{"compound": "K₃EuSi₃O₈(OH)₂", "space_group": "Pnma", "method": "r2SCAN", "ΔEf [eV/atom]": -2.6}
{"compound": "La₄Ir₁₁", "space_group": "P-3m1", "method": "r²SCAN+rVV10", "magnetization M [μB/atom]": 0.0}